Computed values

Q: What does r²SCAN give for RbSb in P212121 (temperature: 600, carriers: holes, doping: 19)?
A: The ratio of the maximum p-type power factor along the best axis to the worst-axis power factor at the same carrier concentration (AMSET, 600 K) is 24.5, the p-type zT_max at 600 K for an assumed κ_lat is 0.19, the deformation potential E_def of the valence band is 0.9 eV, the ε∞ (AMSET input) is 6.9, the total (electronic + ionic) dielectric constant passed to AMSET is 10.5 and the effective PO phonon energy ħω_PO is 9 meV.